[r²SCAN+rVV10] a-In0.82W0.12Ga0.06O1.68 (remark: a learned potential made the glass): density = 6.845 g/cm³, Young's modulus = 93.179 GPa, mean coordination of the cations = 5.579, mean bond length = 2.111 Å, formation energy = -1.877 eV/atom
[r²SCAN] Pd3FeSi2 (P21/m, #11): density = 8.78 g/cm³, energy above competing phases = 69 meV/atom, cohesive energy = 4.89 eV/atom, states at Fermi level = 0.20 per eV per atom
[r²SCAN] AlHgMgCuTe4 (I-4, #82): density = 5.57 g/cm³, energy above competing phases = 18 meV/atom, cohesive energy = 2.85 eV/atom
[r²SCAN+rVV10] a-In2O3-WO3-SnO2 (23.8 mol% WO3 and 17.5 mol% SnO2, balance In2O3) (remark: a learned potential made the glass): density = 6.867 g/cm³, Young's modulus = 97.540 GPa, mean coordination of the cations = 5.621, mean bond length = 2.101 Å, formation energy = -1.880 eV/atom